Sc6AsP2Se3 (C2/m) by DFT (r2SCAN) → energy above the convex hull 10 meV/atom, atomization energy per atom 5.27 eV per atom, DOS at the Fermi level 0.38 per eV per atom, band value of the electronic specific heat coefficient 10.9 mJ/(mol K²), density ρ 4.47 g/cm^3
La2AgZn4Ga3 (P-4m2) by DFT (r2SCAN) → energy above the convex hull 18 meV/atom, atomization energy per atom 3.02 eV per atom, DOS at the Fermi level 0.36 per eV per atom, band value of the electronic specific heat coefficient 8.6 mJ/(mol K²), density ρ 7.17 g/cm^3
Ba6IrPdAu2 (R3) by DFT (r2SCAN) → energy above the convex hull 49 meV/atom, atomization energy per atom 3.51 eV per atom, DOS at the Fermi level 0.69 per eV per atom, band value of the electronic specific heat coefficient 16.3 mJ/(mol K²), density ρ 6.13 g/cm^3, heat of formation with spin-orbit effects included -0.459 eV per atom
RuPt2Sn4 (R-3m) by DFT (r2SCAN) → energy above the convex hull 86 meV/atom, atomization energy per atom 4.72 eV per atom, DOS at the Fermi level 0.42 per eV per atom, band value of the electronic specific heat coefficient 7.00 mJ/(mol K²), density ρ 10.96 g/cm^3, heat of formation with spin-orbit effects included -0.311 eV per atom
ZrMn6Sn4Ge2 (P6/mmm) by DFT (r2SCAN) → energy above the convex hull 34 meV/atom, atomization energy per atom 3.72 eV per atom, DOS at the Fermi level 0.80 per eV per atom, band value of the electronic specific heat coefficient 24.4 mJ/(mol K²), density ρ 7.71 g/cm^3, heat of formation with spin-orbit effects included -0.196 eV per atom
Y12Fe6Sb (Im-3) by DFT (r2SCAN) → energy above the convex hull 107 meV/atom, atomization energy per atom 4.28 eV per atom, DOS at the Fermi level 0.90 per eV per atom, band value of the electronic specific heat coefficient 40.3 mJ/(mol K²), density ρ 5.32 g/cm^3, heat of formation with spin-orbit effects included -0.067 eV per atom
Zr6C4As (Cmcm) by DFT (r2SCAN) → energy above the convex hull 0.0 meV/atom, atomization energy per atom 7.20 eV per atom, DOS at the Fermi level 0.18 per eV per atom, band value of the electronic specific heat coefficient 4.5 mJ/(mol K²), density ρ 6.68 g/cm^3
CaMg6Zr (P4/mmm) by DFT (r2SCAN) → energy above the convex hull 66 meV/atom, atomization energy per atom 2.24 eV per atom, DOS at the Fermi level 0.47 per eV per atom, band value of the electronic specific heat coefficient 8.80 mJ/(mol K²), density ρ 2.37 g/cm^3